triclinic KLi2SiF8 (space group #2) | DFT-r2SCAN | absolute energy difference between the majority- and minority-spin VBMs: 0.00 eV